PET-OMAD-S (machine-learned potential) run on AlGeSb (space group P-3m1, No. 164) finished: unit cell volume = 165.6 Å³, number of formula units Z = 2
r2SCAN+rVV10 run on barium tantalum rhenium antimonide BaTa16Re6Sb4 (space group P4/mmm, No. 123) finished: unit cell volume (27 atoms) = 525.4 Å³
HSE06 run on WRuNi2Ge2 (space group P4mm) finished: unit cell volume (Z = 1) = 79.71 Å³
rVV10 run on CdCl2-type NiI2 (space group R-3m) finished: unit cell volume (hexagonal axes, Z = 3) = 266.2 Å³, volume per atom = 29.58 Å³
PET-MAD-S 1.6 (machine-learned potential) run on Ga2PSb (space group R3m, No. 160) finished: unit cell volume (hexagonal axes) = 293.2 Å³, number of formula units Z = 3
r2SCAN+rVV10 run on CdC6O4N2H2 (space group P21/c, No. 14) finished: unit cell volume (60 atoms) = 646.2 Å³
HSE06 run on beryllium mercury sulfide BeHg3S4 (space group P-43m, No. 215) finished: unit cell volume = 179.3 Å³, number of formula units Z = 1
r²SCAN run on Ga5N3Sb2 (space group R3m, No. 160) finished: unit cell volume (hexagonal axes, Z = 3) = 512.1 Å³